Simulation summary

LiNaS (Pnma) | DFT-r2SCAN | electronic part of the relative permittivity at the r²SCAN level 3.69